Ca2CuNiN2 (space group No. 136) by r²SCAN -> unit cell volume (12 atoms) 178.8 Å³